DFT results

r²SCAN predicts that MgIn2Ga6 [P6/mmm] has a Ga 4p orbital occupancy per atom of 2.2 and a centroid of the occupied Ga 4p PDOS (EF = 0) of -3.63 eV.

r²SCAN gives Ca2Au9Zn2Sn [C222, No. 21] a Sn 5p orbital occupancy per atom of 3.2 and a centroid of the occupied Sn 5p PDOS (EF = 0) of -4.46 eV.

r²SCAN gives SrCaZrTiO6 [F-43m, No. 216] a Zr 4d orbital occupancy per atom of 1.9, a zirconium 4d band centre (filled states only, valence band top at zero) of -3.28 eV, a Ti 3d orbital occupancy per atom of 1.9, a titanium 3d band centre (filled states only, valence band top at zero) of -3.32 eV, an O 2p orbital occupancy per atom of 5.1 and an oxygen 2p band centre (filled states only, valence band top at zero) of -2.14 eV.

r²SCAN+U predicts that BiMnSbO6 [P-31c, No. 163] has a Bi 6s orbital occupancy per atom of 1.8, a bismuth 6s band centre (filled states only, valence band top at zero) of -8.38 eV, a Bi 6p orbital occupancy per atom of 1.2, a bismuth 6p band centre (filled states only, valence band top at zero) of -4.37 eV, a Mn 3d orbital occupancy per atom of 4.8 and a manganese 3d band centre (filled states only, valence band top at zero) of -4.34 eV.

r²SCAN+rVV10 gives CsNb3SBr7 [P21/c] a Br 4p orbital occupancy per atom of 5.3 and a centroid of the occupied Br 4p PDOS (EF = 0) of -3.88 eV.

r²SCAN predicts that SrRhN [P4_2/mmc, No. 131] has a Rh 4d orbital occupancy per atom of 8.0, a centroid of the occupied Rh 4d PDOS (EF = 0) of -2.32 eV, a N 2p orbital occupancy per atom of 4.2 and a centroid of the occupied N 2p PDOS (EF = 0) of -4.09 eV.

r²SCAN+rVV10 gives Cs5KI6 [C2/m, No. 12] a Cs 5p orbital occupancy per atom of 6.0, a cesium 5p band centre (filled states only, valence band top at zero) of -6.84 eV, a K 3p orbital occupancy per atom of 6.0, a potassium 3p band centre (filled states only, valence band top at zero) of -12.34 eV, an I 5p orbital occupancy per atom of 5.8 and an iodine 5p band centre (filled states only, valence band top at zero) of -0.37 eV.

r²SCAN predicts that Ga3Sn4 [C2/m] has a Ga 4s orbital occupancy per atom of 1.2, a centroid of the occupied Ga 4s PDOS (EF = 0) of -6.04 eV, a Ga 4p orbital occupancy per atom of 2.0, a centroid of the occupied Ga 4p PDOS (EF = 0) of -3.75 eV, a Sn 5s orbital occupancy per atom of 1.5 and a centroid of the occupied Sn 5s PDOS (EF = 0) of -6.84 eV.

r²SCAN+rVV10 predicts that La6Sn2TeSe3 [C2/m, No. 12] has a La 5d orbital occupancy per atom of 2.0, a centroid of the occupied La 5d PDOS (EF = 0) of -2.63 eV, a La 4f orbital occupancy per atom of 0.2, a centroid of the occupied La 4f PDOS (EF = 0) of -1.93 eV, a Sn 5s orbital occupancy per atom of 1.3 and a centroid of the occupied Sn 5s PDOS (EF = 0) of -6.78 eV.

r²SCAN gives Ti6CoGa2 [P-62m, No. 189] a Ga 4p orbital occupancy per atom of 2.7 and a centroid of the occupied Ga 4p PDOS (EF = 0) of -2.24 eV.

r²SCAN predicts that La3ScZn4 [P4/mmm, No. 123] has a La 5d orbital occupancy per atom of 2.7, a centroid of the occupied La 5d PDOS (EF = 0) of -1.57 eV, a La 4f orbital occupancy per atom of 0.2, a centroid of the occupied La 4f PDOS (EF = 0) of -0.94 eV, a Sc 3d orbital occupancy per atom of 2.0 and a centroid of the occupied Sc 3d PDOS (EF = 0) of -1.41 eV.

r²SCAN gives InGa2N3 [Cmc2_1, No. 36] a Ga 4p orbital occupancy per atom of 1.0, a gallium 4p band centre (filled states only, valence band top at zero) of -3.42 eV, a N 2p orbital occupancy per atom of 4.2 and a nitrogen 2p band centre (filled states only, valence band top at zero) of -2.60 eV.

r²SCAN+rVV10 predicts that C15H8Cl2Fe2O7 [P-1, No. 2] has a Fe 3d orbital occupancy per atom of 6.8, an iron 3d band centre (filled states only, valence band top at zero) of -1.69 eV, a H 1s orbital occupancy per atom of 0.7, a hydrogen 1s band centre (filled states only, valence band top at zero) of -5.78 eV, a C 2p orbital occupancy per atom of 2.5 and a carbon 2p band centre (filled states only, valence band top at zero) of -5.16 eV.

r²SCAN predicts that Ca2RhPt3Al4 [P-4m2, No. 115] has a Rh 4d orbital occupancy per atom of 8.6, a centroid of the occupied Rh 4d PDOS (EF = 0) of -2.63 eV, a Pt 5d orbital occupancy per atom of 9.2, a centroid of the occupied Pt 5d PDOS (EF = 0) of -4.01 eV, an Al 3p orbital occupancy per atom of 2.2 and a centroid of the occupied Al 3p PDOS (EF = 0) of -3.47 eV.

r²SCAN predicts that LaMgNiZn2 [Imm2, No. 44] has a Zn 3d orbital occupancy per atom of 10 and a centroid of the occupied Zn 3d PDOS (EF = 0) of -7.38 eV.

r²SCAN gives Ba2Au3GaGe4 [P-4m2, No. 115] a Ba 5p orbital occupancy per atom of 6.0, a centroid of the occupied Ba 5p PDOS (EF = 0) of -13.50 eV, an Au 5d orbital occupancy per atom of 9.6, a centroid of the occupied Au 5d PDOS (EF = 0) of -4.99 eV, a Ga 4s orbital occupancy per atom of 1.3 and a centroid of the occupied Ga 4s PDOS (EF = 0) of -6.16 eV.

r²SCAN gives TaW2Mo [F-43m] a Ta 5d orbital occupancy per atom of 4.0, a centroid of the occupied Ta 5d PDOS (EF = 0) of -2.47 eV, a W 5d orbital occupancy per atom of 4.9, a centroid of the occupied W 5d PDOS (EF = 0) of -2.60 eV, a Mo 4d orbital occupancy per atom of 5.3 and a centroid of the occupied Mo 4d PDOS (EF = 0) of -2.51 eV.

r²SCAN predicts that La2ZnIn [P4/mmm, No. 123] has an In 5s orbital occupancy per atom of 1.2, a centroid of the occupied In 5s PDOS (EF = 0) of -5.25 eV, an In 5p orbital occupancy per atom of 2.0 and a centroid of the occupied In 5p PDOS (EF = 0) of -1.35 eV.

r²SCAN gives Zr3NiO [Cmcm, No. 63] a Zr 4d orbital occupancy per atom of 3.0, a centroid of the occupied Zr 4d PDOS (EF = 0) of -2.20 eV, a Ni 3d orbital occupancy per atom of 8.8, a centroid of the occupied Ni 3d PDOS (EF = 0) of -2.54 eV, an O 2p orbital occupancy per atom of 4.8 and a centroid of the occupied O 2p PDOS (EF = 0) of -7.16 eV.

r²SCAN+rVV10 predicts that Ba2Sr4As3F2 [I4/mmm] has a Ba 5p orbital occupancy per atom of 6.0, a centroid of the occupied Ba 5p PDOS (EF = 0) of -15.05 eV, an As 4s orbital occupancy per atom of 1.8, a centroid of the occupied As 4s PDOS (EF = 0) of -10.83 eV, an As 4p orbital occupancy per atom of 4.9 and a centroid of the occupied As 4p PDOS (EF = 0) of -2.84 eV.

r²SCAN gives URh3B [Pm-3m, No. 221] a B 2p orbital occupancy per atom of 2.3 and a centroid of the occupied B 2p PDOS (EF = 0) of -4.80 eV.

r²SCAN gives La2CuAg [Pmn2_1, No. 31] an Ag 4d orbital occupancy per atom of 9.7 and a centroid of the occupied Ag 4d PDOS (EF = 0) of -5.50 eV.

r²SCAN predicts that AgRhF7 [Pnma, No. 62] has an Ag 4d orbital occupancy per atom of 9.3, a silver 4d band centre (filled states only, valence band top at zero) of -2.16 eV, a Rh 4d orbital occupancy per atom of 6.3, a rhodium 4d band centre (filled states only, valence band top at zero) of -4.74 eV, a F 2p orbital occupancy per atom of 5.5 and a fluorine 2p band centre (filled states only, valence band top at zero) of -3.41 eV.

r²SCAN+U predicts that V2O3 [P1, No. 1] has a V 3d orbital occupancy per atom of 3.1, a vanadium 3d band centre (filled states only, valence band top at zero) of -2.61 eV, an O 2p orbital occupancy per atom of 5.0 and an oxygen 2p band centre (filled states only, valence band top at zero) of -4.73 eV.

r²SCAN predicts that K2Tc3S6 [C2/c, No. 15] has a K 3p orbital occupancy per atom of 6.0, a potassium 3p band centre (filled states only, valence band top at zero) of -13.83 eV, a Tc 4d orbital occupancy per atom of 5.7, a technetium 4d band centre (filled states only, valence band top at zero) of -3.28 eV, a S 3p orbital occupancy per atom of 4.6 and a sulfur 3p band centre (filled states only, valence band top at zero) of -3.10 eV.

r²SCAN+rVV10 predicts that Cs3AgCa2Cl9 [P-3m1, No. 164] has a Cs 5p orbital occupancy per atom of 6.0, a centroid of the occupied Cs 5p PDOS (EF = 0) of -6.62 eV, an Ag 4d orbital occupancy per atom of 9.5, a centroid of the occupied Ag 4d PDOS (EF = 0) of -3.10 eV, a Cl 3p orbital occupancy per atom of 5.7 and a centroid of the occupied Cl 3p PDOS (EF = 0) of -1.85 eV.

r²SCAN gives HfTi4Nb [P21/m] a Hf 5d orbital occupancy per atom of 3.2, a centroid of the occupied Hf 5d PDOS (EF = 0) of -1.41 eV, a Ti 3d orbital occupancy per atom of 2.9, a centroid of the occupied Ti 3d PDOS (EF = 0) of -1.13 eV, a Nb 4d orbital occupancy per atom of 4.5 and a centroid of the occupied Nb 4d PDOS (EF = 0) of -1.62 eV.

r²SCAN predicts that K3ReTeO8 [R3m] has a K 3p orbital occupancy per atom of 6.0, a potassium 3p band centre (filled states only, valence band top at zero) of -11.04 eV, a Re 5d orbital occupancy per atom of 3.9, a rhenium 5d band centre (filled states only, valence band top at zero) of -5.11 eV, a Te 5s orbital occupancy per atom of 0.7 and a tellurium 5s band centre (filled states only, valence band top at zero) of -7.47 eV.

r²SCAN predicts that Mn4CoRu [Cmmm, No. 65] has a Mn 3d orbital occupancy per atom of 5.6, a centroid of the occupied Mn 3d PDOS (EF = 0) of -3.10 eV, a Co 3d orbital occupancy per atom of 7.8, a centroid of the occupied Co 3d PDOS (EF = 0) of -2.28 eV, a Ru 4d orbital occupancy per atom of 7.6 and a centroid of the occupied Ru 4d PDOS (EF = 0) of -2.61 eV.

r²SCAN gives SrCuP2O7 [P2_1/c, No. 14] a Cu 3d orbital occupancy per atom of 9.2, a copper 3d band centre (filled states only, valence band top at zero) of -1.82 eV, a P 3p orbital occupancy per atom of 1.1, a phosphorus 3p band centre (filled states only, valence band top at zero) of -5.87 eV, an O 2p orbital occupancy per atom of 5.1 and an oxygen 2p band centre (filled states only, valence band top at zero) of -3.50 eV.

r²SCAN predicts that La12Ga6C [R-3] has a La 5d orbital occupancy per atom of 2.1, a centroid of the occupied La 5d PDOS (EF = 0) of -1.44 eV, a La 4f orbital occupancy per atom of 0.1, a centroid of the occupied La 4f PDOS (EF = 0) of -0.97 eV, a Ga 4s orbital occupancy per atom of 1.2 and a centroid of the occupied Ga 4s PDOS (EF = 0) of -5.68 eV.

r²SCAN+rVV10 gives TiNb2Te6 [C2/m] a Ti 3d orbital occupancy per atom of 2.8, a centroid of the occupied Ti 3d PDOS (EF = 0) of -2.32 eV, a Nb 4d orbital occupancy per atom of 4.3, a centroid of the occupied Nb 4d PDOS (EF = 0) of -2.56 eV, a Te 5s orbital occupancy per atom of 1.8 and a centroid of the occupied Te 5s PDOS (EF = 0) of -11.32 eV.